{"formula": "TlHgBr2F", "sg": "P21/m", "xc": "r2SCAN+rVV10", "m*_e (∥ layers) [mₑ]": 0.75, "density-of-states mass of conduction electrons [mₑ]": 2.3, "effective DOS N_c (T = 300 K) [cm⁻³]": 8.7e+19, "spacing of the two lowest CBs [eV]": 0.24, "hole effective mass [mₑ]": 2.2, "in-plane m_h* [mₑ]": 1.8}